Calculated properties

crystal & space group & method & mean energy of the filled sulfur 3p states measured from the valence band edge [eV] \\
\hline
IrAsS$_4$ & C2/m & r²SCAN+rVV10 & -3.43 \\